First-principles data

At the rev-vdW-DF2 level, Mn2PtPdNi2 (P4/mmm, #123) shows a net magnetization of 1.5 Bohr magnetons per atom.

According to HSE, the 57R-carborundum (10-11) surface (SiC-terminated, with SiC, SiC and Si2C2 beneath, from the bulk band edges) has a surface ionization potential (IP) of 6.2 eV. Experimentally, SiC (cubic, F-43m) has a surface ionisation energy of 7 eV (photoemission threshold).

According to r2SCAN+rVV10, (NO2)BF4 (P21/c) has a ratio of bulk modulus to shear modulus of 2.12, a longitudinal sound velocity v_L of 3.84 km/s, a v_t of 2.07 km/s, a Debye-averaged speed of sound of 2.31 km/s, a Debye temperature T_D of 302 K and a lower limit of lattice thermal conductivity of 0.86 W m⁻¹ K⁻¹.

At the r²SCAN level, Mg4NiAu3 (P4/mmm, #123) shows a compression modulus of 94 GPa.

According to r2SCAN with HSE06 band edges, a F atom occupying an O lattice site (FO) in SrO3 (Aea2, #41) (site multiplicity 8, Wyckoff letter b, coordinates 0.12, 0.14, 0.62) (remark: further charges may be stable; Its formation energy is below zero at every Fermi level, so either the crystal takes up this defect in bulk, or a competing phase that would limit it isn't listed) has a no. of unpaired electrons for defect charge 0 of 1 and a no. of unpaired electrons for defect charge -1 of 0.00.

At the r²SCAN level, LaCoN3 (C2/m, #12) shows a m_e* (DOS) of 5.1 mₑ, an effective DOS N_c (T = 300 K) of 2.9e+20 per cm³, an energy distance from the lowest conduction band to the next of 0.07 eV, a hole effective mass m_h* of 3.1 mₑ, a hole DOS effective mass of 9.6 mₑ and an effective valence band density of states (300 K) of 7.5e+20 per cm³.

At the PET-OMat-S (machine-learned potential) level, a Tl atom occupying an In lattice site (TlIn) in Ti5In2N3 (R-3m, #166) (site fraction 1/8) shows a substitution energy E_sub of 0.5 eV.

At the r2SCAN+rVV10 level, ordered Cs0.5Rb0.5TlTe (P-3m1, #164) shows a volume per atom of 39 A^3/atom.

According to r²SCAN, ScTi2Ru3 (P4/mmm, #123) has an abs. cross section per particle volume (small sphere in water, 400–700 nm) of 7.4 μm²/μm³ and an abs. cross section per particle volume (small sphere in water, 700–1350 nm) of 4.7 μm²/μm³.

According to r2SCAN+rVV10, Fd-3m LiZn(110) on Ia-3 Y2O3(110) (remark: this method failed a lab check: work of separation) has an ideal work of separation of 1.20 J/m2.

According to r2SCAN+rVV10, SrGaBrCl2 (P2_1/m, #11) has a volume per atom of 33 A^3/atom.

According to r²SCAN, Ag2Zn2O5 (C2, #5) has a density of 5.76 g/cm³, an energy relative to the most stable decomposition products of 30 meV per atom, an atomization energy per atom of 3.31 eV/atom and a Fermi-level density of states of 0.16 per eV per atom.